MACE-MPA-0 (machine-learned potential) predicts that Al₂O₃ (aluminum(III) oxide) [R3m] has a cell volume (hexagonal axes, 15 atoms) of 139.5 Å³.

GGA-PBE gives O6 Sn2 Ti1 Zr1 [Pmm2] a cell volume of 144.5 Å³ and a number of formula units Z of 1.

SevenNet-0+D3(BJ) (machine-learned potential) predicts that C3H9ClSi [P21/m] has a cell volume of 287.5 Å³ and a number of formula units Z of 2.

r²SCAN+rVV10 gives Bi3 Li1 [P4/mmm] a cell volume of 114.4 Å³ and a number of formula units Z of 1.

rev-vdW-DF2 predicts that Al3 In3 Se2 Te4 [Cm] has a cell volume of 767.6 Å³ and a number of formula units Z of 2.

r²SCAN+rVV10 gives Ag1 Te1 Tl1 [P2₁/m] a cell volume of 165.7 Å³ and a number of formula units Z of 2.

r²SCAN predicts that LiAlS₂ (lithium aluminum disulfide) [Pna2₁] has a cell volume (Z = 4) of 318.1 Å³ and a volume per atom of 19.88 Å³.

rev-vdW-DF2 gives wurtzite cadmium monoxide a cell volume of 66.75 Å³, a number of formula units Z of 2 and a volume per atom of 16.69 Å³.

r²SCAN predicts that Ni7Zn2Ga3 [Fmmm] has a cell volume (Z = 4) of 552.0 Å³.

r²SCAN predicts that TaAsS2 [R-3m] has a cell volume (hexagonal axes, Z = 6) of 527.5 Å³.

MACE-MPA-0 (machine-learned potential) gives Bi1 Pt3 Sb2 [Cmcm] a cell volume of 531.7 Å³ and a number of formula units Z of 4.

r²SCAN+rVV10 predicts that Hf2 Li1 [P3̄m1] has a cell volume (Z = 6) of 394.9 Å³.

DFT-LDA predicts that NiCrO₄ (nickel(II) chromate) [Cmcm] has a cell volume (24 atoms) of 251.2 Å³.

r²SCAN gives Fe13 Ge2 [P1̄] a cell volume (Z = 1) of 179.2 Å³ and a volume per atom of 11.95 Å³.

r²SCAN gives NaS₂ (disodium tetrasulfide) [I4̄2d] a cell volume of 1085 Å³ and a number of atoms in the cell of 48.

GGA-PBEsol gives Ag1 B1 Se4 Tl2 [Pc] a cell volume (16 atoms) of 391.7 Å³ and a volume per atom of 24.48 Å³.

PET-OMat-S+D3(BJ) (machine-learned potential) predicts that Bi3 S3 Sc1 Te3 [Pm] has a cell volume (10 atoms) of 281.4 Å³.

r²SCAN+SOC predicts that W (wolfram) [Cccm] has a cell volume (12 atoms) of 195.9 Å³.

r²SCAN gives Li1 S8 [Cm] a cell volume (Z = 2) of 398.7 Å³.

r²SCAN+rVV10 predicts that Bi1 Cs3 Pd1 [Cmcm] has a cell volume (Z = 4) of 905.6 Å³.

r²SCAN gives RbZr3C2O2 [R-3m] a cell volume (hexagonal axes, 24 atoms) of 340.8 Å³.

HSE predicts that Al3InP3Sb [Pmm2] has a cell volume (8 atoms) of 189.9 Å³.

r²SCAN predicts that Al1 Cu1 Hg2 Se4 [I4̄2m] has a cell volume (16 atoms) of 405.0 Å³ and a volume per atom of 25.31 Å³.

HSE predicts that Fe2 Ta3 Zr2 [C2/m] has a cell volume (Z = 2) of 243.5 Å³ and a volume per atom of 17.39 Å³.

MACE-MPA-0 (machine-learned potential) predicts that Hf3 Nb5 Ru4 [I4/mmm] has a cell volume of 417.4 Å³ and a number of formula units Z of 2.

PET-OMAD-S (machine-learned potential) predicts that Ge5 Te6 [C2/m] has a cell volume (Z = 2) of 578.4 Å³.

GGA-PBEsol predicts that Co2 Gd1 [F4̄3m] has a cell volume of 346.1 Å³ and a number of atoms in the cell of 24.

SevenNet-l3i5 (machine-learned potential) predicts that Li2 Sc1 Te4 Y1 [P1̄] has a cell volume of 436.0 Å³, a number of formula units Z of 2 and a volume per atom of 27.25 Å³.

r²SCAN predicts that Ni2 Pb13 Rh2 Y3 [P4₂32] has a cell volume of 992.8 Å³ and a number of atoms in the cell of 40.

r²SCAN+rVV10 gives Ac1 Bi2 Na1 Te1 [P4/nmm] a cell volume of 320.3 Å³ and a number of atoms in the cell of 10.

PET-OMat-S (machine-learned potential) gives Nb1 Si2 Ta2 V1 [P3m1] a cell volume (Z = 2) of 202.5 Å³.

GGA-PBEsol gives PbAs2O6 [P-31m] a cell volume (Z = 1) of 115.2 Å³ and a volume per atom of 12.80 Å³.